Computed values

1. ordered Mg₀.₈₇₅Cd₀.₀₆₂₅Zn₀.₀₆₂₅O [P4/mmm, tetragonal], at 600 K: DFT (r2SCAN) median mean free path of heat-carrying phonons 60 nm, median phonon group velocity (heat-carrying modes) 5.3 km/s, τ_median of heat-conducting phonons 14 ps
2. AgGaSnS₄ [I-4, tetragonal], at 300 K: r2SCAN+rVV10 median mean free path of heat-carrying phonons 48 nm, median phonon group velocity (heat-carrying modes) 1.8 km/s, τ_median of heat-conducting phonons 23 ps
3. CuMgP₄O₁₂ [C2/c, monoclinic], at 300 K: DFT (r2SCAN) median mean free path of heat-carrying phonons 17 nm, median phonon group velocity (heat-carrying modes) 3.2 km/s, τ_median of heat-conducting phonons 4.8 ps
4. InOBr [Pmmn, orthorhombic], at 600 K: r2SCAN+rVV10 median mean free path of heat-carrying phonons 5.2 nm, median phonon group velocity (heat-carrying modes) 2.2 km/s, τ_median of heat-conducting phonons 2.7 ps